Calculated properties

According to r²SCAN, hexagonal NbAuAl (P63/mmc) has a mean atomic volume of 16.7 Å³ per atom.
At the r²SCAN level, tetragonal ZrPd2Cu (I4/mmm) ((110) in-plane biaxial strain of -4.5%) shows a mean atomic volume of 14.8 Å³ per atom.